Simulation summary

compound; space group; method; remark; result
tetragonal Li2Au6Ga; P4_2/mnm, no. 136; r²SCAN; -; magnetic moment 0.00 μB/formula unit
tetragonal NaCa4Ge3; I4/mcm, no. 140; r²SCAN; -; total spin moment 0.18 μB/formula unit
cubic Rb2NaCdF6; Fm-3m, no. 225; r²SCAN; -; total spin moment 1.0 μB per formula unit
orthorhombic Sc5Si2Sb2; Cmce, no. 64; r²SCAN; -; net magnetic moment 0.00 μB per formula unit
cubic Ba6Mg19Al5; F-43m, no. 216; r²SCAN; -; total magnetic moment 3.76 μB per formula unit
Pt5HgZn4; Cmcm; r²SCAN; -; total spin moment 0.00 μB per formula unit
Ni3S2; Pc; r²SCAN; -; total spin moment per formula unit 0.00 μB
cubic LaRh; Pm-3m, no. 221; r²SCAN+rVV10; -; net moment per formula unit 0.00 μB
monoclinic SnGe2O6; C2/c, no. 15; r²SCAN; -; magnetic moment 0.00 μB per formula unit
rhombohedral YBF; R-3m, no. 166; r²SCAN+rVV10; -; total spin moment 0.00 μB/formula unit
MgCu2Zn3O6; P31m; MN15-L; another spin order may be lower; magnetic moment per formula unit 2.00 μB
rhombohedral MgMn4S3Se2; R3m, no. 160; LDA; not the ground state; magnetic moment per formula unit 19.77 μB
tetragonal CsRb2RhO4; I-4m2, no. 119; PBEsol+SOC; another spin order may be lower; magnetic moment 1.97 μB/formula unit
Heusler MnCo2Ga; -; r²SCAN; -; net moment per formula unit 4.37 μB
Co3Pt3PdZn; P4mm; AM05; another spin order may be lower; total magnetic moment 6.65 μB/formula unit
orthorhombic Y3Mg2Al9; Immm, no. 71; PBE; -; magnetic moment 0.00 μB per formula unit